Computed values

* Mg$_2$VO$_3$ (P$\bar{3}$m1): HSE06 hybrid DFT (remark: without scattering by spins) lattice thermal conductivity along the a axis at 300 K from the Boltzmann transport equation with HSE06 32.15 W m-1 K-1, b-axis lattice thermal conductivity at 300 K (HSE06, phonon BTE) 32.15 W m-1 K-1, phonon thermal conductivity along c at 300 K from Boltzmann transport calculations with the HSE06 hybrid functional 23.76 W m-1 K-1, isotopically pure mean κ$_L$ at 300 K (HSE06, BTE) 31.35 W m-1 K-1, BTE-calculated κ$_{latt}$ in the direction of easiest heat flow at 300 K (DFT-HSE06) 32.15 W m-1 K-1
* KNdO2 (R-3m): HSE06 hybrid DFT lattice thermal conductivity along the a axis at 300 K from the Boltzmann transport equation with HSE06 7.99 W m-1 K-1, b-axis lattice thermal conductivity at 300 K (HSE06, phonon BTE) 7.99 W m-1 K-1, phonon thermal conductivity along c at 300 K from Boltzmann transport calculations with the HSE06 hybrid functional 3.01 W m-1 K-1, thermal-conductivity-weighted median phonon mean free path at 300 K from HSE06 BTE calculations 21.0 nm, isotopically pure mean κ$_L$ at 300 K (HSE06, BTE) 6.41 W m-1 K-1, fraction of the scattering of heat-carrying phonons arising from four-phonon (4ph) processes in an HSE06 Boltzmann transport calculation at 300 K 10.4 %